DFT results

Tl3V5O14 [P31m], (10-10) surface, ending in O over Tl / r²SCAN / energy of occupied surface states above the valence band maximum: 0.16 eV / azimuthally averaged tensile surface stress: 1.9 N/m